Calculated properties

When Rb$_2$CsIrO$_6$ (Fm-3m) is calculated with PBEsol, the volume of the conventional unit cell is 804.7 Å³ and the number of formula units Z is 4.

When BaPt$_3$P (P4mm) is calculated with PET-MAD-S 1.6 (machine-learned potential), the volume of the conventional unit cell is 97.05 Å³, the number of atoms in the cell is 5 and the volume per atom is 19.41 Å³.

When TiW$_2$Pt (Ama2) is calculated with PBEsol, the volume of the conventional unit cell is 246.5 Å³, the number of atoms in the cell is 16 and the volume per atom is 15.41 Å³.

When Sc$_2$InAuO$_6$ (P-1) is calculated with MACE-MPA-0 (machine-learned potential), the volume of the conventional unit cell is 122.0 Å³ and the number of atoms in the cell is 10.

When Ni2AuZn (Cmmm) is calculated with PET-OMat-S (machine-learned potential), the volume of the conventional unit cell is 106.2 Å³, the number of formula units Z is 2 and the volume per atom is 13.28 Å³.

When Sc6Te2S (C2/m) is calculated with PBEsol, the volume of the conventional unit cell is 383.8 Å³ and the number of formula units Z is 2.

When ScCuGe (P-62m) is calculated with r2SCAN, the volume of the conventional unit cell is 144.9 Å³ and the number of atoms in the cell is 9.

We ran PBEsol on Sc$_3$Ti$_3$Ru$_2$Al$_4$ (I4/mmm) and found that its volume of the conventional unit cell (24 atoms) is 393.1 Å³.

When Au$_2$Sb (P6$_3$/mmc) is calculated with LDA, the volume of the conventional unit cell is 124.9 Å³ and the number of atoms in the cell is 6.

When Sc$_6$Co$_2$Sn (Immm) is calculated with PBE, the volume of the conventional unit cell is 732.2 Å³ and the number of formula units Z is 4.

We ran r2SCAN on Ni$_2$PdGe$_2$ (Pm) and found that its volume of the conventional unit cell (Z = 2) is 133.8 Å³ and its volume per atom is 13.38 Å³.

When zinc blende ZnTe is calculated with PBE, the volume of the conventional unit cell (8 atoms) is 235.9 Å³.